First-principles data

Substitutional Y on the Sr site (YSr) in β-strontium imide (in the growth environment that most promotes this defect) was studied in r2SCAN with HSE06 band edges (remark: further charges may be stable), where its formation energy with Fermi level in mid gap equals 0.68 eV.
Within r2SCAN+rVV10 with HSE06 band edges, Se vacancy in InSbSe (Pm) (site 1b at 0.08 0.5 0.81, in the growth that favours it most) is found to have a formation energy with Fermi level in mid gap of 1.38 eV.
A Zn vacancy (VZn) in ordered AgCd₀.₅Zn₁.₅GaS₄ (P1) (1a site, fractional coordinates 0.49, 0.83, 0.76, growth limit where the defect forms most readily) was studied in r2SCAN with HSE06 band edges (remark: further charges may be stable), where its formation energy with Fermi level in mid gap equals 1.10 eV.
Substitutional F on the O site (FO) in La₃InO₆ (Cmc2₁) (8b (0.16 0.01 0.27), allowed μi giving the lowest defect E_form) was studied in r2SCAN with HSE06 band edges (remark: further charges may be stable), where its formation energy with Fermi level in mid gap equals -0.42 eV.
Within r2SCAN with HSE06 band edges, substitutional F on the Te site (FTe) in ordered CuAlTe₀.₅S₁.₅ (C2) (in the growth environment that most promotes this defect) is found to have a formation energy with Fermi level in mid gap of 1.83 eV.
Within r2SCAN with HSE06 band edges, a native Bi interstitial (Biᵢ) in alpha-bismuth trioxide (P2₁/c) (in the growth environment that most promotes this defect) is found to have a formation energy with Fermi level in mid gap of 3.45 eV.
Within r2SCAN+rVV10 with HSE06 band edges, interstitial As in CsAsSe2 (Pbca) (in the growth that favours it most) (remark: further charges may be stable; From another starting structure this defect rearranged the whole cell, so a lower form exists, its energies are upper limits, and its levels may be wrong) is found to have a formation energy with Fermi level in mid gap of 1.43 eV.
An Ag vacancy (VAg) in keutschite (AgCu₂AsS₄) (in the growth environment that most promotes this defect) was studied in r2SCAN with HSE06 band edges, where its formation energy with Fermi level in mid gap equals 0.15 eV.
Within r2SCAN with HSE06 band edges, interstitial H (Hᵢ) in tetragonal strontium tungsten oxide (in the growth environment that most promotes this defect) is found to have a formation energy with Fermi level in mid gap of 1.18 eV.
Within r2SCAN with HSE06 band edges, interstitial P (Pᵢ) in 4H-carborundum (in the growth environment that most promotes this defect) (remark: further charges may be stable) is found to have a formation energy with Fermi level in mid gap of 8.64 eV.
Within r2SCAN with HSE06 band edges, a Th vacancy (VTh) in ThOSe (thorium oxide selenide) (P4/nmm) (in the growth environment that most promotes this defect) (remark: further charges may be stable) is found to have a formation energy with Fermi level in mid gap of 2.30 eV.
Within r2SCAN+rVV10 with HSE06 band edges, antisite As on the Ag sublattice (AsAg) in K₂AgAs₃Se₆ (P2₁/c) (in the growth environment that most promotes this defect) (remark: further charges may be stable) is found to have a formation energy with Fermi level in mid gap of 1.11 eV.
Within r2SCAN with HSE06 band edges, substitutional La on the Sr site (LaSr) in SrGaTaO₅ (C2/c) (in the growth environment that most promotes this defect) (remark: further charges may be stable) is found to have a formation energy with Fermi level in mid gap of -0.96 eV.
Within r2SCAN+rVV10 with HSE06 band edges, substitutional N on the As site (NAs) in Ba₂SrAs₄ (Fdd2) (16b (0.09 0.33 1.0), allowed μi giving the lowest defect E_form) is found to have a formation energy with Fermi level in mid gap of 2.36 eV.
Within r2SCAN with HSE06 band edges, a N vacancy (VN) in Sr₂BN₂F (Pnma) (Wyckoff 4c, x = 0.32, y = 0.25, z = 0.73, in the chemical potential limit that most favors the defect) (remark: further charges may be stable) is found to have a formation energy with Fermi level in mid gap of 0.00 eV.
Within r2SCAN with HSE06 band edges, substitutional Pm on the K site (PmK) in K₄B₁₀O₁₅(OH)₄ (C2/c) (Wyckoff site 8f, x = 0.22, y = 0.39, z = 0.35, optimal growth conditions for forming this defect) is found to have a formation energy with Fermi level in mid gap of 3.75 eV.